Computed values

compound  symmetry  theory  remark  result
La2AuSn  Amm2  DFT (r2SCAN)  -  second-order elastic constant C11 87.0 GPa; second-order elastic constant C12 52.6 GPa; second-order elastic constant C13 41.2 GPa; second-order elastic constant C22 87.1 GPa; second-order elastic constant C23 45.7 GPa; second-order elastic constant C33 90.2 GPa
MgPTe3  R-3  r²SCAN+rVV10  -  second-order elastic constant C15 -4.4 GPa
Zr3Ru2Au  #123  DFT (r2SCAN)  -  second-order elastic constant C11 280 GPa; second-order elastic constant C12 99.5 GPa; second-order elastic constant C13 139 GPa; second-order elastic constant C33 224 GPa; second-order elastic constant C44 54.9 GPa; second-order elastic constant C66 47.2 GPa
Ta2NbPt  P42/mmc  DFT (r2SCAN)  -  second-order elastic constant C11 446 GPa; second-order elastic constant C12 122 GPa; second-order elastic constant C13 128 GPa; second-order elastic constant C33 438 GPa; second-order elastic constant C44 74.5 GPa; second-order elastic constant C66 76.9 GPa
AgTa(PO4)2  #12  DFT (r2SCAN)  elastically unstable  second-order elastic constant C46 23.6 GPa
La3O3Se  #148  DFT (r2SCAN)  -  second-order elastic constant C11 143 GPa; second-order elastic constant C12 65.8 GPa; second-order elastic constant C13 52.8 GPa; second-order elastic constant C33 130 GPa; second-order elastic constant C44 48.9 GPa; second-order elastic constant C14 0.1 GPa
Ti2TaNb3  #2  DFT (r2SCAN)  -  second-order elastic constant C45 -2.7 GPa; second-order elastic constant C46 1.2 GPa; second-order elastic constant C56 -7.2 GPa
Sc12C5O  #12  DFT (r2SCAN)  -  second-order elastic constant C44 18.5 GPa; second-order elastic constant C55 18.6 GPa; second-order elastic constant C66 78.7 GPa; second-order elastic constant C15 11.9 GPa; second-order elastic constant C25 -11.8 GPa; second-order elastic constant C35 0.0 GPa
C12H10Co2O11S2  C2/c  r²SCAN+rVV10  -  second-order elastic constant C44 12.7 GPa; second-order elastic constant C55 22.0 GPa; second-order elastic constant C66 4.5 GPa; second-order elastic constant C15 33.6 GPa; second-order elastic constant C25 5.2 GPa; second-order elastic constant C35 9.1 GPa
AgInSiSe4  #82  r²SCAN+rVV10  -  second-order elastic constant C16 1.9 GPa
ZrPt  #63  DFT (r2SCAN)  -  second-order elastic constant C44 91.0 GPa; second-order elastic constant C55 93.9 GPa; second-order elastic constant C66 26.4 GPa
PrCoGa  #62  DFT (r2SCAN)  -  second-order elastic constant C44 44.6 GPa; second-order elastic constant C55 46.7 GPa; second-order elastic constant C66 46.5 GPa
HoAu  #221  DFT (r2SCAN)  -  second-order elastic constant C11 147 GPa; second-order elastic constant C12 77.6 GPa; second-order elastic constant C44 37.1 GPa
C9H11ClCuN6  #31  r²SCAN+rVV10  -  second-order elastic constant C11 29.3 GPa; second-order elastic constant C12 9.8 GPa; second-order elastic constant C13 8.4 GPa; second-order elastic constant C22 84.1 GPa; second-order elastic constant C23 10.7 GPa; second-order elastic constant C33 16.9 GPa
barium platinate  #12  DFT (r2SCAN)  -  second-order elastic constant C46 4.4 GPa
thenardite (sodium sulphate)  #70  DFT (r2SCAN)  -  second-order elastic constant C44 16.0 GPa; second-order elastic constant C55 24.2 GPa; second-order elastic constant C66 21.1 GPa
Co3GeN  #63  DFT (r2SCAN)  -  second-order elastic constant C11 297 GPa; second-order elastic constant C12 134 GPa; second-order elastic constant C13 120 GPa; second-order elastic constant C22 265 GPa; second-order elastic constant C23 184 GPa; second-order elastic constant C33 338 GPa
La3ZnGa2  #164  DFT (r2SCAN)  -  second-order elastic constant C11 93.1 GPa; second-order elastic constant C12 36.2 GPa; second-order elastic constant C13 29.0 GPa; second-order elastic constant C33 100 GPa; second-order elastic constant C44 23.1 GPa; second-order elastic constant C14 -8.9 GPa
HoCuAl  #189  DFT (r2SCAN)  -  second-order elastic constant C11 142 GPa; second-order elastic constant C12 55.4 GPa; second-order elastic constant C13 76.7 GPa; second-order elastic constant C33 122 GPa; second-order elastic constant C44 69.1 GPa
C10H15CaNO9P2  #2  r²SCAN+rVV10  -  second-order elastic constant C11 60.1 GPa; second-order elastic constant C12 12.5 GPa; second-order elastic constant C13 37.5 GPa; second-order elastic constant C22 45.3 GPa; second-order elastic constant C23 10.8 GPa; second-order elastic constant C33 70.2 GPa
PtSnSe  P213  DFT (r2SCAN)  -  second-order elastic constant C11 215 GPa; second-order elastic constant C12 67.0 GPa; second-order elastic constant C44 53.9 GPa
ZrNiRhAu  #47  DFT (r2SCAN)  -  second-order elastic constant C44 104 GPa; second-order elastic constant C55 115 GPa; second-order elastic constant C66 103 GPa
Cu2PtO4  C2/m  DFT (r2SCAN)  -  second-order elastic constant C44 26.0 GPa; second-order elastic constant C55 78.4 GPa; second-order elastic constant C66 43.0 GPa; second-order elastic constant C15 -56.5 GPa; second-order elastic constant C25 -16.0 GPa; second-order elastic constant C35 -2.4 GPa
Ba2CrO4  #14  r²SCAN+U  -  second-order elastic constant C11 90.4 GPa; second-order elastic constant C12 44.1 GPa; second-order elastic constant C13 47.3 GPa; second-order elastic constant C22 157 GPa; second-order elastic constant C23 48.1 GPa; second-order elastic constant C33 104 GPa
AgZn2Te3  #9  r²SCAN+rVV10  -  second-order elastic constant C46 -3.2 GPa
KMgPO4  P21/c  DFT (r2SCAN)  -  second-order elastic constant C46 -3.2 GPa
C6H3O3NI2  #2  r²SCAN+rVV10  -  second-order elastic constant C45 -5.1 GPa; second-order elastic constant C46 -1.4 GPa; second-order elastic constant C56 0.9 GPa
Sc5ZrRh6  #65  DFT (r2SCAN)  -  second-order elastic constant C44 56.9 GPa; second-order elastic constant C55 56.7 GPa; second-order elastic constant C66 36.5 GPa
K2Sr3Br8  C2/m  r²SCAN+rVV10  -  second-order elastic constant C44 4.1 GPa; second-order elastic constant C55 5.6 GPa; second-order elastic constant C66 2.4 GPa; second-order elastic constant C15 -0.2 GPa; second-order elastic constant C25 0.2 GPa; second-order elastic constant C35 0.0 GPa
Ca2ScF7  P21/c  DFT (r2SCAN)  -  second-order elastic constant C44 40.5 GPa; second-order elastic constant C55 42.5 GPa; second-order elastic constant C66 46.5 GPa; second-order elastic constant C15 -6.1 GPa; second-order elastic constant C25 -1.3 GPa; second-order elastic constant C35 -2.6 GPa
KLi3GeO4  #2  DFT (r2SCAN)  -  second-order elastic constant C44 39.5 GPa; second-order elastic constant C55 43.3 GPa; second-order elastic constant C66 47.4 GPa; second-order elastic constant C14 2.3 GPa; second-order elastic constant C15 8.9 GPa; second-order elastic constant C16 6.8 GPa
MnNi3Cu4  #12  DFT (r2SCAN)  -  second-order elastic constant C46 0.1 GPa